{"compound": "KCdCo₂Cl₈", "space_group": "P1̄, no. 2", "method": "r2SCAN+U+rVV10 shifted to the HSE06 gap", "calculated onset above band gap [eV]": 0.08, "onset of direct absorption at 10 per μm [eV]": 0.43, "direct absorption at 589 nm [per μm]": 1.4, "efficiency of an ideal solar cell 0.5 μm thick by direct absorption [%]": 6.5}
{"compound": "MgMnV₂O₆", "space_group": "Cm, no. 8", "method": "r2SCAN+U shifted to the HSE06 gap", "calculated onset above band gap [eV]": 0.01, "onset of direct absorption at 10 per μm [eV]": 2.52, "direct absorption at 589 nm [per μm]": 0.00, "efficiency of an ideal solar cell 0.5 μm thick by direct absorption [%]": 12.5}
{"compound": "Co₂O(PO₄)", "space_group": "C2/c, no. 15", "method": "r2SCAN+U shifted to the HSE06 gap", "calculated onset above band gap [eV]": 0.04, "onset of direct absorption at 10 per μm [eV]": 2.40, "direct absorption at 589 nm [per μm]": 0.00, "efficiency of an ideal solar cell 0.5 μm thick by direct absorption [%]": 15.6}
{"compound": "CdZnTe2", "space_group": "P-4m2", "method": "r2SCAN+rVV10 shifted to the HSE06 gap", "calculated onset above band gap [eV]": 0.06, "onset of direct absorption at 10 per μm [eV]": 3.01, "direct absorption at 589 nm [per μm]": 3.0, "efficiency of an ideal solar cell 0.5 μm thick by direct absorption [%]": 24.1}